Simulation summary

formula	functional	result
fcc Pt(111)/orthorhombic BeSiN₂(010) interface, fit 3	r²SCAN+rVV10	shortest distance across 2.09 Å; interface dipole 0.856 eV
Pm-3m Ca3PN(110) on I4mm Pb2ZrTiO6(100) [perovskite (110)]	r²SCAN+rVV10	shortest distance across 2.23 Å
cubic Ge(111)/cubic SrF₂(111) interface	r²SCAN+rVV10	shortest distance across 3.38 Å
cubic YMg(100)/monoclinic ScAl₃N₄(010) [wurtzite (11-20)] interface	r²SCAN+rVV10	shortest distance across 2.15 Å; interface dipole 0.16 eV
cubic V₃Sn(110)/cubic SrTiO₃(110) interface	r²SCAN+rVV10	shortest distance across 1.84 Å; interface dipole -0.08 eV
cubic MgAl₂O₄(100)/tetragonal Ba₃TiS₅(001) interface	r²SCAN+rVV10	shortest distance across 2.22 Å; interface dipole -1.08 eV
tetragonal W₂B(001)/hexagonal Al₅C₃N(0001) interface	r²SCAN+rVV10	shortest distance across 2.28 Å; interface dipole 2.01 eV
tetragonal FePt(101)/trigonal SrGeTeO₆(11-20) interface	r²SCAN+rVV10	shortest distance across 1.87 Å; interface dipole -0.50 eV
hexagonal TaSi₂(10-10)/hexagonal BeO(11-20) interface	r²SCAN+rVV10	shortest distance across 2.18 Å; interface dipole 0.21 eV
cubic Cu₃NbS₄(100)/orthorhombic Bi₂TeO₆(010) interface	r²SCAN+rVV10	shortest distance across 1.98 Å
fcc Ac(100)/cubic BaO(100) interface	r²SCAN+rVV10	shortest distance across 2.46 Å; interface dipole 1.85 eV
D022 NbGa₃(112)/trigonal CaSb₂O₆(10-12) interface	r²SCAN+rVV10	shortest distance across 1.94 Å; interface dipole -0.208 eV